Simulation summary

SnTe2Se6 [C2/m, No. 12], at 300 K | r2SCAN+rVV10 | percentage ratio of third-order to harmonic forces under classical thermal sampling 17 | 4ph percentage of the scattering rate of heat-carrying modes 8 | off-diagonal contribution to lattice thermal conductivity in percent 8
Ba3B2N4 [P212121, No. 19], at 300 K | r²SCAN | percentage ratio of third-order to harmonic forces under classical thermal sampling 18 | 4ph percentage of the scattering rate of heat-carrying modes 22 | off-diagonal contribution to lattice thermal conductivity in percent 36
MgZr4O9 [C2/m, No. 12], at 300 K | r²SCAN | percentage ratio of third-order to harmonic forces under classical thermal sampling 13 | 4ph percentage of the scattering rate of heat-carrying modes 5 | off-diagonal contribution to lattice thermal conductivity in percent 12
YMnAlO5 [Pbam, No. 55], at 600 K | r2SCAN+U | percentage ratio of third-order to harmonic forces under classical thermal sampling 18 | 4ph percentage of the scattering rate of heat-carrying modes 5 | off-diagonal contribution to lattice thermal conductivity in percent 13
Sr3Pd2O6 [C2/c, No. 15], at 600 K | r²SCAN | percentage ratio of third-order to harmonic forces under classical thermal sampling 22 | 4ph percentage of the scattering rate of heat-carrying modes 10 | off-diagonal contribution to lattice thermal conductivity in percent 17
MnHfO4 [P2/c, No. 13], at 300 K | r2SCAN+U | percentage ratio of third-order to harmonic forces under classical thermal sampling 12 | 4ph percentage of the scattering rate of heat-carrying modes 18 | off-diagonal contribution to lattice thermal conductivity in percent 8
Lu2GeO5 [C2/c], at 300 K | r²SCAN | percentage ratio of third-order to harmonic forces under classical thermal sampling 15 | 4ph percentage of the scattering rate of heat-carrying modes 12 | off-diagonal contribution to lattice thermal conductivity in percent 16
Ba4HfO6 [R-3c, No. 167], at 300 K | r²SCAN | percentage ratio of third-order to harmonic forces under classical thermal sampling 17 | 4ph percentage of the scattering rate of heat-carrying modes 8 | off-diagonal contribution to lattice thermal conductivity in percent 16
AlB12C2 [Cm, No. 8], at 300 K | r²SCAN | percentage ratio of third-order to harmonic forces under classical thermal sampling 12 | 4ph percentage of the scattering rate of heat-carrying modes 2 | off-diagonal contribution to lattice thermal conductivity in percent 1
SrAu2Te2 [P-3m1, No. 164], at 300 K | r2SCAN+rVV10 | percentage ratio of third-order to harmonic forces under classical thermal sampling 27 | 4ph percentage of the scattering rate of heat-carrying modes 27 | off-diagonal contribution to lattice thermal conductivity in percent 11
PtVO4 [I41md, No. 109], at 600 K | r²SCAN | percentage ratio of third-order to harmonic forces under classical thermal sampling 17 | 4ph percentage of the scattering rate of heat-carrying modes 8 | off-diagonal contribution to lattice thermal conductivity in percent 6
Sr2ZrSnO6 [P21/c], at 300 K | r²SCAN | percentage ratio of third-order to harmonic forces under classical thermal sampling 14 | 4ph percentage of the scattering rate of heat-carrying modes 9 | off-diagonal contribution to lattice thermal conductivity in percent 12
Fe2(HPO3)3 [P63/m, No. 176], at 300 K | r2SCAN+U | percentage ratio of third-order to harmonic forces under classical thermal sampling 15
SrTeO4 [Pbcn, No. 60], at 600 K | r²SCAN | percentage ratio of third-order to harmonic forces under classical thermal sampling 18 | 4ph percentage of the scattering rate of heat-carrying modes 12 | off-diagonal contribution to lattice thermal conductivity in percent 19
Ba3SrCa2Te6 [C2/m, No. 12], at 300 K | r2SCAN+rVV10 | percentage ratio of third-order to harmonic forces under classical thermal sampling 20 | 4ph percentage of the scattering rate of heat-carrying modes 10 | off-diagonal contribution to lattice thermal conductivity in percent 4
ZnCr5S8 [I-4m2, No. 119], at 300 K | r²SCAN | percentage ratio of third-order to harmonic forces under classical thermal sampling 16 | 4ph percentage of the scattering rate of heat-carrying modes 5 | off-diagonal contribution to lattice thermal conductivity in percent 2
C2HN3 [Cmc21, No. 36], at 300 K | r²SCAN | percentage ratio of third-order to harmonic forces under classical thermal sampling 8 | off-diagonal contribution to lattice thermal conductivity in percent 0.00
orthorhombic MnCoSi, at 300 K | r²SCAN | percentage ratio of third-order to harmonic forces under classical thermal sampling 15 | 4ph percentage of the scattering rate of heat-carrying modes 4 | off-diagonal contribution to lattice thermal conductivity in percent 1
LaAs2 [P21/c, No. 14], at 600 K | r2SCAN+rVV10 | percentage ratio of third-order to harmonic forces under classical thermal sampling 27 | 4ph percentage of the scattering rate of heat-carrying modes 8 | off-diagonal contribution to lattice thermal conductivity in percent 7
AgGaCr4S8 [F-43m, No. 216], at 600 K | r²SCAN | percentage ratio of third-order to harmonic forces under classical thermal sampling 24 | 4ph percentage of the scattering rate of heat-carrying modes 14 | off-diagonal contribution to lattice thermal conductivity in percent 5
MnCr2TeO8 [Cmmm, No. 65], at 300 K | r2SCAN+U | percentage ratio of third-order to harmonic forces under classical thermal sampling 13 | 4ph percentage of the scattering rate of heat-carrying modes 4 | off-diagonal contribution to lattice thermal conductivity in percent 1